First-principles data

formula	space group	case	experimental value	theory	remark	result
MnGe$_{4}$S$_{5}$	I4	-	-	r²SCAN	not the ground state	total magnetic moment per atom 0.50 μB/atom
Ag2HgGeTe4	I-4	electrons	-	HSE06 + SOC	-	(S²σ/τ)_max at T = 300 K 3.3 ×10¹⁰ W/(m K² s); (S²σ/τ)_max at T = 600 K 11 ×10¹⁰ W/(m K² s); (S²σ/τ)_max at T = 900 K 21 ×10¹⁰ W/(m K² s)
CsAgPaTe4	P21/m	-	-	r2SCAN+rVV10	-	volume per atom 33.9 A^3/atom
RhTl$_{2}$LiCl$_{6}$	P$\bar{3}$m1	-	-	r2SCAN+rVV10	-	electron DOS effective mass 3.5 mₑ; conduction band effective density of states N$_{c}$ at 300 K 1.6e+20 cm⁻³; ΔE to next CB 0.40 eV; effective mass (holes) 2.3 mₑ; valence-band density-of-states effective mass 7.4 mₑ; effective valence band density of states (300 K) 5e+20 cm⁻³
Mo$_{4}$ZrHfO$_{16}$	C2	biaxially strained by -0.5% in the (001) plane	-	r²SCAN	-	effective mass of electrons 1.62 mₑ
NiCoNa$_{2}$O$_{4}$	C2/m	+1.8% shear, axes [100] and [010]	-	GGA-PBEsol	-	computed energy band gap 0.00 eV
InLaS$_{2}$	P6$_{3}$/mmc	-	-	HSE	-	ΔE$_{f}$ -1.57 eV/atom
PtCaGe$_{2}$	Cmcm	(010) facet, CaGe$_{2}$ termination above 2 Pt	-	r²SCAN	-	specific surface energy 0.90 J/m2
Mn3BrCl7	P3m1	-	-	r2SCAN+U+rVV10	-	mean Bader charge on manganese atoms 1.54 e; mean Bader charge on bromine atoms -0.58 e; mean Bader charge on chlorine atoms -0.57 e
Th3P4-type Nd$_{3}$Te$_{4}$	-	-	a = 9.43 Å (Th3P4 type)	r²SCAN	-	cell parameter a 9.565 Å
Sr$_{6}$S$_{5}$	C2/m	-	-	revTPSS	doubtful: it includes the strain energy of another functional's geometry	ΔE$_{f}$ -2.02 eV/atom
CaSrTe$_{2}$	R$\bar{3}$m	holes	-	r2SCAN + SOC	-	S at carrier concentration 1e+18 cm⁻³ and T = 300 K 455 μV/K; S at carrier concentration 1e+19 cm⁻³ and T = 300 K 262 μV/K; S at carrier concentration 1e+20 cm⁻³ and T = 300 K 99 μV/K; S at carrier concentration 1e+21 cm⁻³ and T = 300 K 27 μV/K
V$_{3}$UO$_{10}$	P$\bar{1}$	-	-	r2SCAN+U	-	formation energy relative to the convex hull 0.0 meV per atom; ρ 5.37 g cm⁻³
FeRuZrSc	F$\bar{4}$3m	biaxially strained by -2.25% in the (001) plane	-	HSE	without LO-TO splitting	highest optical phonon frequency at Γ 296 cm-1
AgHf$_{2}$N	Cmcm	-	-	HSE	-	ρ 12.61 g cm⁻³; decomposition energy (negative if stable) 30 meV per atom
CuC$_{4}$H$_{4}$O$_{4}$·H$_{2}$O	P$\bar{1}$	-	-	r2SCAN+rVV10	-	volume per atom 9.3 A^3/atom
PuCaLi$_{2}$O$_{6}$	R$\bar{3}$	-	-	r2SCAN shifted to the HSE06 gap + SOC	-	refractive index in the long-wavelength limit 2.21; high-frequency dielectric constant 4.88; optical constant n at 589 nm 2.94; birefringence in the long-wavelength limit 0.221; optical birefringence at 589 nm 0.896; direct-transition absorption onset at α = 1 × 10⁴ cm⁻¹ 2.24 eV
Tl$_{2}$MnF$_{5}$·H$_{2}$O	Cmcm	-	-	r2SCAN+U+rVV10	-	largest sphere-integrated spin magnetic moment 3.28 Bohr magnetons; mean spin splitting ⟨ΔE$_{s}$⟩ of the filled bands (topmost 1 eV) 0.014 eV; splitting between spin-up and spin-down bands averaged over the bottom 1 eV of empty states 0.001 eV; total energy of the lowest non-AM ordering minus that of the lowest AM ordering -0.2 meV per magnetic atom
CdRbP	P6$_{3}$/mmc	-	-	r²SCAN	without LO-TO splitting	highest optical phonon frequency at Γ 267 cm-1
Al$_{2}$Mn	I4$_{1}$/amd	-	-	r²SCAN	-	closest Al–Al contact distance 2.63 Å; minimum manganese–aluminum bond distance d$_{min}$ 2.67 Å
Cu$_{2}$Sr$_{2}$SbP	P$\bar{6}$m2	-	-	r²SCAN	-	plasma energy ħω_p 0.92 eV; Fermi velocity v$_{F}$ (rms) 2.64 ×10⁵ m/s; ρλ 183 ×10⁻¹⁶ Ω m²; ħω_p,min 0.36 eV; plasma frequency along the direction where it is highest 1.10 eV; product of resistivity and electron mean free path along the most favourable axis 134 ×10⁻¹⁶ Ω m²
Zr$_{2}$O	P$\bar{3}$m1	-	-	r²SCAN	-	optical reflectivity R at 450 nm 48 %; optical reflectivity R at 550 nm 51 %; optical reflectivity R at 633 nm 54 %; optical reflectivity R at 650 nm 54 %
Li$_{2}$Cs$_{2}$GeO$_{4}$	P$\bar{1}$	-	-	r²SCAN	-	frequency of the most intense IR-active phonon 630 cm-1; maximum IR mode intensity 630 km/mol; sum of IR intensities 3945 km/mol; maximum polar-mode LO frequency ω$_{LO}$ 775 cm-1
GeSiC$_{3}$	Cm	neutral antisite Ge on the Si sublattice, 50-atom cell, chemical potentials of the pure elements	-	GGA-PBEsol	doubtful: it relaxed to a cell whose proportions differ from the given one's by over 8%	defect formation enthalpy ΔH$_{f}$ 1.37 eV